First-principles data

Q: What does DFT-PBE give for HfWN2 (hafnium tungsten nitride) in #164?
A: The unit cell volume (4 atoms) is 43.69 Å³.

Q: What does DFT-HSE06 give for SnPb4Se2Te3 in #44?
A: The volume of the conventional unit cell (Z = 2) is 640.8 Å³.

Q: What does SOGGA11 give for SrRu2O6 (strontium ruthenium oxide) in #162?
A: The unit cell volume (Z = 1) is 131.0 Å³ and the volume per atom is 14.55 Å³.

Q: What does PET-OMat-S (machine-learned potential) give for GaAlNAs in R3m?
A: The conventional cell volume (hexagonal axes, Z = 6) is 402.2 Å³.

Task: estimate the MS-PBEl result for PdZnAgCu intermetallic in #99.
Answer: cell volume (Z = 1) 56.81 Å³ and volume per atom 14.20 Å³

Q: What does DFT-PBEsol give for geikielite (MgTiO3) in R-3?
A: The cell volume V (hexagonal axes, Z = 6) is 306.1 Å³ and the volume per atom is 10.20 Å³.

Task: estimate the r²SCAN+U+rVV10 result for K2TlCrCl6 (potassium thallium chromium chloride) in #14.
Answer: volume of the conventional unit cell (20 atoms) 548.6 Å³ and volume per atom 27.43 Å³

Task: estimate the DFT-PBE result for InGaAl2Sb4 in Pm.
Answer: unit-cell volume (8 atoms) 253.3 Å³ and volume per atom 31.67 Å³

Q: What does r²SCAN+rVV10 give for TlAgI2 (thallium silver iodide) in #140?
A: The cell volume (Z = 4) is 526.7 Å³.

Q: What does DFT (LDA) give for Cu?
A: The unit cell volume (4 atoms) is 43.51 Å³ and the volume per atom is 10.88 Å³.

Q: What does r²SCAN+rVV10 give for Hf8Hg3B4Bi5 in #187?
A: The volume of the conventional unit cell is 425.4 Å³ and the number of formula units Z is 1.

Task: estimate the DFT-r2SCAN result for C1b SnPtMn.
Answer: unit-cell volume 239.0 Å³, number of formula units Z 4 and volume per atom 19.92 Å³

Q: What does r²SCAN+U give for Mn2Cu3SbO6 in #12?
A: The volume of the unit cell (Z = 2) is 308.9 Å³ and the volume per atom is 12.87 Å³.

Task: estimate the DFT-HSE06 result for L-Ta3LiO8.
Answer: unit cell volume 550.6 Å³, number of atoms in the cell 48 and volume per atom 11.47 Å³

Q: What does DFT-PBEsol give for Ti3Mo5 intermetallic in #12?
A: The conventional cell volume is 245.3 Å³ and the number of atoms in the cell is 16.

Task: estimate the DFT-r2SCAN result for MgCdO2 in P3m1.
Answer: conventional cell volume (4 atoms) 56.00 Å³ and volume per atom 14.00 Å³

Q: What does DFT-PBEsol give for KRbSn2O3 (potassium rubidium tin oxide) in #166?
A: The unit cell volume (hexagonal axes) is 463.9 Å³ and the number of formula units Z is 3.

Q: What does DFT-PBEsol give for CrGe2 (chromium germanide) in #180?
A: The unit cell volume (Z = 3) is 121.6 Å³.

Q: What does DFT-r2SCAN give for ZrO2 in P42/nmc?
A: The cell volume is 67.81 Å³ and the number of atoms in the cell is 6.

Q: What does DFT-r2SCAN give for TiOCl in #59?
A: The cell volume (Z = 2) is 105.8 Å³.

Task: estimate the optB88-vdW result for TiMoNiAl intermetallic in #216.
Answer: unit cell volume (16 atoms) 226.6 Å³

Task: estimate the DFT-PBEsol result for Ga3As2Bi in #119.
Answer: unit cell volume 311.4 Å³, number of formula units Z 2 and volume per atom 25.95 Å³

Q: What does DFT-r2SCAN give for CsBeBr3 (cesium beryllium bromide) in #36?
A: The unit cell volume is 674.0 Å³ and the number of atoms in the cell is 20.

Q: What does PBE+D3 give for CsB3O5 in #19?
A: The unit-cell volume is 497.9 Å³ and the number of formula units Z is 4.

Task: estimate the MACE-MPA-0 (machine-learned potential) result for Ca2Ir2GaGe in P4mm.
Answer: unit cell volume 126.7 Å³, number of formula units Z 1 and volume per atom 21.11 Å³

Task: estimate the PET-OMat-S (machine-learned potential) result for Cu4As6N12O in I-43m.
Answer: unit cell volume (Z = 2) 607.1 Å³

Q: What does DFT-r2SCAN give for Sr3RuO6 (strontium ruthenium oxide) in #14?
A: The unit cell volume is 291.0 Å³ and the number of formula units Z is 2.

Task: estimate the rSCAN result for ordered Mg0.75Cd0.25S in #215.
Answer: volume of the unit cell (8 atoms) 185.8 Å³

Q: What does DFT-r2SCAN give for LaRe4Ge2 (lanthanum rhenium germanide) in #141?
A: The unit cell volume (Z = 4) is 510.4 Å³.

Task: estimate the PET-OMAD-S (machine-learned potential) result for PdCd in Pmma.
Answer: unit cell volume 66.19 Å³ and number of atoms in the cell 4

Task: estimate the DFT-r2SCAN result for tetragonal Fe2B in #140.
Answer: volume of the conventional unit cell 109.8 Å³, number of atoms in the cell 12 and volume per atom 9.150 Å³

Q: What does PET-OMat-S (machine-learned potential) give for TiGeSi in #123?
A: The cell volume V is 92.24 Å³, the number of formula units Z is 2 and the volume per atom is 15.37 Å³.